Y4Ge3Si [Pmm2] was studied in r²SCAN, where its cell volume V equals 179.7 Å³, its number of formula units Z equals 1 and its volume per atom equals 22.46 Å³.

Within vdW-DF-cx, cubic MoC [Fm-3m] is found to have a cell volume V of 82.07 Å³, a number of atoms in the cell of 8 and a volume per atom of 10.26 Å³.